With DFT-r2SCAN, we obtain for La3InAl2 in P-3m1 a reflectance at 450 nm of 66 %, a reflectance at 550 nm of 59 %, a reflectance at 633 nm of 57 % and a reflectance at 650 nm of 59 %. With DFT-r2SCAN, we obtain for CuZnP in C2 a reflectance at 450 nm of 49 %, a reflectance at 550 nm of 47 %, a reflectance at 633 nm of 46 % and a reflectance at 650 nm of 46 %. With DFT-r2SCAN, we obtain for SrMg2PtGa in I4mm a reflectance at 450 nm of 52 %, a reflectance at 550 nm of 65 %, a reflectance at 633 nm of 72 % and a reflectance at 650 nm of 72 %. With r2SCAN+rVV10, we obtain for Y3BiP2 in P-3m1 a reflectance at 450 nm of 35 %, a reflectance at 550 nm of 39 %, a reflectance at 633 nm of 40 % and a reflectance at 650 nm of 41 %.